Calculated properties

PBEsol run on ReMoO6 in P4/mmm, tetragonal finished: unit-cell volume (8 atoms) = 106.9 Å³
PBE run on PtRuGeSi in P21 finished: unit-cell volume (8 atoms) = 115.3 Å³, volume per atom = 14.41 Å³
r2SCAN run on Bi2Ge2O7 in P-1 finished: unit-cell volume = 161.7 Å³, number of atoms in the cell = 11
optPBE-vdW run on ZnAg in P-3m1, trigonal finished: unit-cell volume = 66.92 Å³, number of atoms in the cell = 4
LDA run on ordered W0.5Mo0.5Si2 in P4/mmm, tetragonal finished: unit-cell volume = 78.75 Å³, number of atoms in the cell = 6
PET-MAD-S 1.6+D3(BJ) (machine-learned potential) run on Li8PbO6 in R-3 finished: unit-cell volume (hexagonal axes, 45 atoms) = 403.2 Å³
r2SCAN-L run on τ-MnAl in P4/mmm finished: unit-cell volume = 26.14 Å³, number of atoms in the cell = 2
PET-OMat-S (machine-learned potential) run on Mg2HgZnS4 in R3m, rhombohedral finished: unit-cell volume (hexagonal axes, 24 atoms) = 558.6 Å³, volume per atom = 23.27 Å³
mBEEF run on Ti5Ni3 in Im-3m, cubic finished: unit-cell volume = 223.2 Å³, number of atoms in the cell = 16, volume per atom = 13.95 Å³
PET-OMAD-S (machine-learned potential) run on A15 Nb3Pt in Pm-3n, cubic finished: unit-cell volume (Z = 2) = 135.2 Å³, volume per atom = 16.90 Å³
r2SCAN+rVV10 run on K2S2 in P6_3/mmc, hexagonal finished: unit-cell volume (Z = 2) = 233.0 Å³
optB88-vdW run on TaSe2 in R-3m, rhombohedral finished: unit-cell volume (hexagonal axes, 9 atoms) = 208.6 Å³